DFT results

formula; symmetry; method; interband ε_2 at 3 eV; interband ε_2 at 5 eV
Pt₅Ba₂Si₄; C2/m, monoclinic; r2SCAN meta-GGA; 10; 6.5